Formula & Symmetry & Method & Remark & Result \\
\hline
trigonal Mg6SSeTe4 & #156 & DFT (PBEsol) & - & unit cell volume 361.6 Å³; number of formula units Z 1 \\
tetragonal ZrOTe & #129 & rev-vdW-DF2 & - & unit cell volume 118.8 Å³; number of formula units Z 2 \\
tetragonal Mg2SnSiAs4 & #82 & PBEsol+D3(BJ) & - & unit cell volume 401.6 Å³; number of atoms in the cell 16; volume per atom 25.10 Å³ \\
rhombohedral cesium hexafluoroarsenate & #166 & DFT (PBEsol) & doubtful & unit cell volume (hexagonal axes) 436.4 Å³; number of formula units Z 3 \\
cubic Zr2Pt6B & #225 & r2SCAN meta-GGA & - & unit cell volume (36 atoms) 564.6 Å³ \\
monoclinic Si2SnGe & #9 & LAK & - & unit cell volume 398.2 Å³; number of formula units Z 4; volume per atom 24.89 Å³ \\
monoclinic lithium hexafluorostannate & #12 & r2SCAN meta-GGA & - & unit cell volume (Z = 2) 190.0 Å³ \\
tetragonal Hf2SiAs3 & #115 & r2SCAN meta-GGA & - & unit cell volume (6 atoms) 108.6 Å³ \\
orthorhombic BaPdHfS3 & #40 & r2SCAN meta-GGA & - & unit cell volume 525.8 Å³; number of formula units Z 4 \\
orthorhombic Gd5Ga2As & #38 & PBE+U & - & unit cell volume 854.4 Å³; number of atoms in the cell 32 \\
tetragonal K2Na4Sr12O15 & #139 & r²SCAN+rVV10 & - & unit cell volume 1091 Å³; number of atoms in the cell 66 \\
monoclinic HfTi4N & #15 & r2SCAN meta-GGA & - & unit cell volume (Z = 4) 379.4 Å³ \\
orthorhombic W2Ru3Cu3 & #38 & DFT (PBEsol) & - & unit cell volume (Z = 2) 211.2 Å³; volume per atom 13.20 Å³ \\
rhombohedral ZnIn4P4S & #160 & r²SCAN+SOC & - & unit cell volume (hexagonal axes, Z = 3) 740.4 Å³ \\
triclinic PtAl7F24 & #2 & r²SCAN0 & - & unit cell volume 690.6 Å³; number of atoms in the cell 64 \\
tetragonal Sr2TiZrO6 & #123 & PBE+U & - & unit cell volume 134.6 Å³; number of formula units Z 1 \\
orthorhombic Sm3ThN4 & #65 & r2SCAN meta-GGA & - & unit cell volume (Z = 2) 262.9 Å³ \\
TiSn2SiO8 & P3m1 & rigid-ion Morse (force field) & - & unit cell volume 290.7 Å³; number of atoms in the cell 12; volume per atom 24.22 Å³ \\
tetragonal HgTlCl & #129 & DFT (PBEsol) & - & unit cell volume 168.6 Å³; number of atoms in the cell 6 \\
hexagonal WTaSb2 & #187 & MACE-MPA-0 (machine-learned potential) & - & unit cell volume 81.27 Å³; number of formula units Z 1; volume per atom 20.32 Å³ \\
Cd4SeTe3 & Cm & Stillinger-Weber (force field) & - & unit cell volume 517.3 Å³; number of atoms in the cell 16; volume per atom 32.33 Å³ \\
rhombohedral Rb2CoTe3O12 & #166 & r²SCAN+U & - & unit cell volume (hexagonal axes, 54 atoms) 746.3 Å³; volume per atom 13.82 Å³ \\
HfNbN2 & P-6m2 & PET-OMat-S (machine-learned potential) & - & unit cell volume 45.02 Å³; number of formula units Z 1 \\
orthorhombic Cs2CdSn3Se8 & #19 & MS2 & - & unit cell volume 1987 Å³; number of formula units Z 4 \\